Computed values

SnBr$_{2}$ in Pnma / rev-vdW-DF2 (remark: doubtful) / harmonic average of the effective mass of holes over crystal directions: 0.857 m₀
Cd$_{2}$Sn$_{2}$Sb$_{3}$P in C2, holes / HSE06 + spin-orbit coupling / S at carrier concentration 1e+18 cm⁻³ and T = 600 K: 221 uV/K / S at carrier concentration 1e+19 cm⁻³ and T = 600 K: 299 uV/K / S at carrier concentration 1e+20 cm⁻³ and T = 600 K: 145 uV/K / S at carrier concentration 1e+21 cm⁻³ and T = 600 K: 56 uV/K
HgZn$_{3}$S$_{4}$ in P$\bar{4}$3m / r²SCAN / α$_{e}$: 0.608 / electron-polaron binding energy E$_{b}$: 20 meV / polaronic electron mass: 0.18 m₀ / hole Fröhlich coupling constant: 1.41 / binding energy E$_{pol}$ of a hole polaron: 46 meV / polaron-renormalised hole mass: 1.3 m₀
Na2Ba2In in P4/mbm / r2SCAN, from the Fermi surface / directionally averaged Drude plasma energy: 1.99 eV
δ-AuSn, uniaxially strained by -1% along [0001] / PBEsol / lowest q = 0 optical phonon frequency ν$_{opt}$ (minus sign if imaginary): 51.72 1/cm
La$_{4}$Rh$_{3}$Cu in Pmm2 / r²SCAN / second-order elastic constant C$_{11}$: 104 GPa / second-order elastic constant C$_{12}$: 63.3 GPa / second-order elastic constant C$_{13}$: 53.0 GPa / second-order elastic constant C$_{22}$: 83.9 GPa / second-order elastic constant C$_{23}$: 68.7 GPa / second-order elastic constant C$_{33}$: 79.6 GPa
LiPd$_{2}$ in Fd$\bar{3}$m / SevenNet-0 (machine-learned potential) / lowest q = 0 optical phonon frequency ν$_{opt}$ (minus sign if imaginary): -34.11 1/cm
Ag$_{2}$HgGeSe$_{2}$S$_{2}$ in Fmm2 / r2SCAN+rVV10 shifted to the HSE06 gap / static refractive index n(0): 2.90 / optical permittivity ε$_{opt}$: 8.42 / n at 589 nm: 3.08 / Δn (long-wavelength limit): 0.166 / Δn(589 nm): 0.226 / energy at which direct absorption first reaches 1 per micrometre: 0.86 eV
LiNbO3-type LiTaO$_{3}$, Al$_{\mathrm{Ta}}$, substituted fraction x = 1/8 / PBEsol (remark: doubtful: two programs disagree under PBEsol) / substitutional energy: 5.45 eV
Cs$_{3}$Ti$_{2}$Cl$_{9}$ in P6$_{3}$/mmc / r2SCAN+U+rVV10 / ⟨V$_{Bader}$⟩(Cs): 35.9 Å3 / ⟨V$_{Bader}$⟩(Ti): 9.4 Å3 / ⟨V$_{Bader}$⟩(Cl): 30.7 Å3
Cu2InAlSe2S2 in P1 / r²SCAN / density-of-states mass of conduction electrons: 0.16 m₀ / 300 K effective density of conduction-band states N$_{C}$: 1.6e+18 per cm³ / energy separation between the two lowest conduction bands: 1.31 eV / hole effective mass: 0.95 m₀ / valence-band density-of-states effective mass: 1.6 m₀ / VB effective density of states at 300 K: 5.1e+19 per cm³
amorphous Al-Pb-Ge-Zr-O (cation ratio Al:Pb:Ge:Zr = 46:23:16:15) / r2SCAN+rVV10 (remark: a learned potential made the glass) / volumetric mass density: 5.086 g/cm³ / modulus of elasticity: 74.536 GPa / mean cationic coordination number ⟨CN⟩: 4.838 / avg. bond length: 2.052 Å / E$_{form}$: -2.663 eV atom⁻¹
CuMg$_{2}$AlS$_{4}$ (120) in Pmn2$_{1}$ / r²SCAN / E$_{surf}$: 0.58 J m⁻²
Na$_{4}$NiCr$_{3}$Se$_{8}$ in R$\bar{3}$m / r²SCAN / volume: 20.4 Å^3/atom
AgCu$_{3}$O$_{2}$ in R$\bar{3}$m, H$_{\mathrm{i}}$ / r2SCAN with HSE06 band edges / zero-phonon line (ZPL) for hole capture at q = 0: 1.39 eV / Franck–Condon relaxation energy on hole trapping by the 0 charge state: 0.08 eV / emission maximum assuming radiative hole capture by a center of charge 0: 1.31 eV / 300 K emission peak width (FWHM) for capture of a VBM hole by the 0 charge state: 0.15 eV
SrCuF$_{4}$ in I4/mcm / LDA / maximum local spin moment: 0.678 μ_B
Tl$_{2}$S$_{3}$ in Cmc2$_{1}$ / r2SCAN+rVV10 / energy above hull (E$_{hull}$): 14 meV atom⁻¹ / cohesive energy: 3.04 eV atom⁻¹ / ρ$_{calc}$: 6.44 g/cm³ / formation energy with SOC: -0.196 eV atom⁻¹
UNi$_{4}$Al in F$\bar{4}$3m / r²SCAN / CIE L*: 78 / CIELAB a* (+ red, − green): 1 / CIELAB b* (+ yellow, − blue): -5 / C*: 5
BaZrO$_{3}$ in R$\bar{3}$c, holes / HSE06 + spin-orbit coupling / S at carrier concentration 1e+18 cm⁻³ and T = 900 K: 847 uV/K / S at carrier concentration 1e+19 cm⁻³ and T = 900 K: 648 uV/K / S at carrier concentration 1e+20 cm⁻³ and T = 900 K: 450 uV/K / S at carrier concentration 1e+21 cm⁻³ and T = 900 K: 252 uV/K
Mo$_{2}$Fe$_{3}$Si in P6$_{3}$/mmc / r²SCAN / ⟨V$_{Bader}$⟩(Mo): 14.8 Å3 / ⟨V$_{Bader}$⟩(Fe): 11.1 Å3 / ⟨V$_{Bader}$⟩(Si): 13.3 Å3
Ti$_{3}$Mo$_{4}$ in R3m / MACE-MPA-0 (machine-learned potential) / lowest q = 0 optical phonon frequency ν$_{opt}$ (minus sign if imaginary): 151.8 1/cm
BaCu$_{2}$Sb$_{2}$Se$_{6}$ in P$\bar{1}$ / r2SCAN+rVV10 / density-of-states mass of conduction electrons: 0.93 m₀ / 300 K effective density of conduction-band states N$_{C}$: 2.3e+19 per cm³ / energy separation between the two lowest conduction bands: 0.59 eV / hole effective mass: 1.1 m₀ / valence-band density-of-states effective mass: 2.9 m₀ / VB effective density of states at 300 K: 1.2e+20 per cm³
Ce$_{6}$YO$_{12}$ in R$\bar{3}$ / r²SCAN / volume: 15.3 Å^3/atom
trigonal HfS$_{2}$(0001)/tetragonal MgF$_{2}$(100) interface / r2SCAN+rVV10 / ideal work of separation: 0.202 J m⁻² / minimum interfacial distance: 3.04 Å / interface dipole Δ: -0.266 eV